DFT results

Calculations on Ba2GeSb4S10 in P42/mbc with HSE06 yield a calculated band gap of 1.85 eV.
Calculations on beryllium-doped GaAs with a dopant concentration of 10^19.2 cm⁻³, grown at 950 °C and anion share 0.5 with HSE (33% exact exchange) defect energies in mass action yield a log10 of the holes per cm³ of 19.20, a log10 of the compensating charge per cm³ of 14.57, a log10 of the solubility per cm³ of 20.22 and a supersaturation of -0.510 eV.
With Boltzmann equation in PET-MAD, on a structure that the potential relaxed and DFT didn't, we obtain for KZnAlN2 in P3m1 (temperature: 300) a mean lattice thermal conductivity at 300 K by the Boltzmann equation in a learned potential of 13.77 W/(m K), a lattice thermal conductivity in its best direction at 300 K by the Boltzmann equation in a learned potential of 18.29 W/(m K), a lattice thermal conductivity in its worst direction at 300 K by the Boltzmann equation in a learned potential of 4.72 W/(m K), a ratio of the best direction's lattice thermal conductivity to the worst's at 300 K by the Boltzmann equation in a learned potential of 3.88, a mean lattice thermal conductivity with one isotope of each element at 300 K by the Boltzmann equation in a learned potential of 14.10 W/(m K) and a mean width of the phonons, as a share of their frequency, at 300 K by the Boltzmann equation in a learned potential of 1.0 %.
Calculations on a nanosheet of 1T-hafnium diselenide (thickness of 2 layers) with PBE+D3(BJ) yield a cleavage energy of 0.45 J/m2.
With r2SCAN, we obtain for intermetallic Ti4Mn3Fe5 in P-3m1 a density of 6.60 g/cm³, a cohesive energy of 4.40 eV/atom and a states at Fermi level of 0.54 per eV per atom.
Calculations on NbGeSb in P4/nmm with PBE+SOC yield a density of states within about 0.2 eV of the Fermi level of 0.250 states/eV per atom.
Calculations on CsLuS2 (cesium lutetium sulfide) in P63/mmc with r²SCAN+rVV10 yield a volume of 27.4 Å³/atom.
With PBEsol, we obtain for w-aluminum nitride (under biaxial strain of -1% in the (0001) plane) a calculated smallest direct gap of 4.269 eV. As measured, unstrained AlN (2H, P63mc) has a band gap of 6.05 eV (direct).